At the r2SCAN, contact part level, tetragonal Fe2Ga [I4/mmm] (element: Fe) shows a Fe contact hyperfine field B_c of 20.2 T.